{"compound": "Hf8ON2", "space_group": "C2/m", "method": "r2SCAN", "mean Bader basin volume (Hf) [Å³]": 18.8, "mean Bader basin volume (O) [Å³]": 9.8, "mean Bader basin volume (N) [Å³]": 12.1}
{"compound": "BiCuF6", "space_group": "R-3", "system": "(01-12) surface, ending in F over 2 F", "method": "r2SCAN", "filled surface states above valence top [eV]": 0.11, "empty surface states below conduction bottom [eV]": 0.18, "tensile surface stress averaged over directions [N/m]": 1.2}
{"compound": "Ag3AsSe4", "space_group": "Pmn21", "method": "HSE06", "calculated band gap [eV]": 0.9}
{"compound": "bismuth(III) sulfate", "space_group": "C2/c", "method": "r2SCAN", "rms displacement at 298 K (O, a) [Å]": 0.128, "rms displacement at 298 K (O, b) [Å]": 0.130, "rms displacement at 298 K (O, c) [Å]": 0.130}
{"compound": "CoPdTeO6", "space_group": "P-31c", "method": "r2SCAN+U shifted to the HSE06 gap", "onset of direct absorption at 1 per μm [eV]": 3.01, "calculated onset above band gap [eV]": 0.09, "onset of direct absorption at 10 per μm [eV]": 3.15, "direct absorption at 589 nm [per μm]": 0.00, "efficiency of an ideal solar cell 0.5 μm thick by direct absorption [%]": 4.4}
{"compound": "TiV2W2", "space_group": "P21/m", "method": "r2SCAN", "electrons per atom (filled shells, Ti 3d)": 2.9, "band centre from the Fermi level (filled shells, Ti 3d) [eV]": -1.57, "electrons per atom (filled shells, V 3d)": 3.9, "band centre from the Fermi level (filled shells, V 3d) [eV]": -1.41, "electrons per atom (filled shells, W 5d)": 5.1, "band centre from the Fermi level (filled shells, W 5d) [eV]": -2.21}
{"compound": "Ca3Ag3Ga", "space_group": "C2/m", "method": "r2SCAN", "field gradient Vzz (Ga) [×10²¹ V/m²]": 5.29, "field gradient's asymmetry (Ga)": 0.08, "quadrupole coupling size (Ga) [MHz]": 21.9, "highest NQR line (Ga) [MHz]": 10.9}
{"compound": "Cu (001) in contact with YB6 (111) (calcium hexaboride structure)", "method": "r2SCAN+rVV10", "work of separation [J/m²]": 2.43, "work of adhesion (at most twice the metal's surface energy) [J/m²]": 2.43, "contact angle [degrees]": 78, "spacing [Å]": 1.53}
{"compound": "CsRbHgBr4", "space_group": "P21/m", "method": "r2SCAN+rVV10", "distance to the next valence band [eV]": 0.02}
{"compound": "Pb2Ge3", "space_group": "R3m", "method": "PBEsol", "energy of formation [eV per atom]": 0.3}
{"compound": "α-quartz-type beryllium fluoride", "observed": "BeF2 (amorphous): Debye temperature 390 K (low-temperature limit)", "method": "r2SCAN+U, from the elastic constants", "longitudinal sound speed of a polycrystal [km/s]": 4.92, "shear sound speed of a polycrystal [km/s]": 3.25, "Debye temperature from the elastic constants [K]": 471}
{"compound": "Ba2La3Cu2CmO10", "space_group": "Amm2", "method": "r2SCAN shifted to the HSE06 gap", "onset of direct absorption at 1 per μm [eV]": 4.00, "calculated onset above band gap [eV]": 0.57, "onset of direct absorption at 10 per μm [eV]": 4.22, "direct absorption at 589 nm [per μm]": 0.00, "efficiency of an ideal solar cell 0.5 μm thick by direct absorption [%]": 0.0}
{"compound": "PdSeS", "space_group": "C2/m", "method": "r2SCAN", "absorption of a small sphere in water (400 to 700 nm) [μm²/μm³]": 14, "absorption of a small sphere in water (700 to 1350 nm) [μm²/μm³]": 3.0}
{"compound": "Ir3Au2", "space_group": "R-3m", "method": "r2SCAN", "remark": "the magnetic order is undecided", "largest atomic moment [μB]": 0.36, "magnetisation [T]": 0.06, "size of the spin polarisation at Fermi level [%]": 15, "lead of parallel spins over the best other order [meV per magnetic atom]": 0.0}
{"compound": "CrIr2Zn", "space_group": "P4/mmm", "system": "(1 1 0)-oriented surface, 9.6 Å thick", "method": "HSE06", "calculated band gap [eV]": 0.0}
{"compound": "Si4CSn2Ge", "space_group": "P1", "system": "Cm ordered phase, 33% dissimilar pairs", "method": "r2SCAN", "volume [Å³ per atom]": 21}
{"compound": "cadmium germanium phosphide chalcopyrite", "system": "uniaxial [001] strain of -1.5%, laterally clamped", "method": "optB88-vdW", "remark": "without LO-TO splitting", "top optical phonon [cm⁻¹]": 362}
{"compound": "YAg4Si2", "space_group": "Cmmm", "method": "r2SCAN", "nearest neighbours (Si–Si) [Å]": 2.29, "nearest neighbours (Ag–Si) [Å]": 2.56, "nearest neighbours (Y–Si) [Å]": 3.13}
{"compound": "C8H8N6NiS2", "space_group": "P21/c", "method": "r2SCAN+rVV10", "net moment [μB per atom]": 0.1}
{"compound": "Cs2LiNbS4", "space_group": "P-1", "method": "r2SCAN+rVV10", "nearest neighbours (Nb–S) [Å]": 2.26, "nearest neighbours (Li–S) [Å]": 2.42, "nearest neighbours (Cs–S) [Å]": 3.46}
{"compound": "C22H36N6NiO2S4", "space_group": "P-1", "method": "r2SCAN+rVV10", "nearest neighbours (N–H) [Å]": 1.06, "nearest neighbours (H–C) [Å]": 1.09, "nearest neighbours (C–O) [Å]": 1.24, "nearest neighbours (N–C) [Å]": 1.32, "nearest neighbours (C–S) [Å]": 1.70, "nearest neighbours (Ni–S) [Å]": 2.15}
{"compound": "TlNb2PS10", "space_group": "Pc", "method": "r2SCAN+rVV10", "elastic constant (C46) [GPa]": -0.4}
{"compound": "Y2SiO4Se", "space_group": "Pbcm", "system": "CB electrons", "method": "r2SCAN with spin–orbit coupling", "Seebeck coefficient at 900 K (doping 1e+18 per cm³) [μV/K]": -758, "Seebeck coefficient at 900 K (doping 1e+19 per cm³) [μV/K]": -560, "Seebeck coefficient at 900 K (doping 1e+20 per cm³) [μV/K]": -362, "Seebeck coefficient at 900 K (doping 1e+21 per cm³) [μV/K]": -174}
{"compound": "SrMg3TiN4", "space_group": "Cm", "method": "r2SCAN", "gap slope with pressure [meV/GPa]": 7.4, "calculated gap slope with log volume [eV]": -0.84, "calculated least direct gap slope with log volume [eV]": -3.47, "hydrostatic bulk modulus [GPa]": 114}